Computed values

[RPBE] Pt2CoCr (space group P4/mmm, no. 123), (111) surface plane: C adsorption energy (RPBE) = 2.636 eV, energy of adsorption of CH3 (GGA-RPBE) = 0.80 eV, relative adsorption energy E_ad(C) − E_ad(CH3) at the RPBE level = 1.84 eV